1. Os2BeSi (space group P4/mmm, No. 123): r2SCAN meta-GGA unit cell volume (4 atoms) 46.96 Å³
2. rock-salt TiN (space group Fm-3m): GFN1-xTB (tight binding) unit cell volume (8 atoms) 73.50 Å³
3. Li6NBr3 (space group P-3m1, No. 164): MACE-MPA-0 (machine-learned potential) unit cell volume 166.8 Å³, number of formula units Z 1
4. CsCuF2 (space group R-3m, No. 166): DFT-LDA cell volume (hexagonal axes, 12 atoms) 187.5 Å³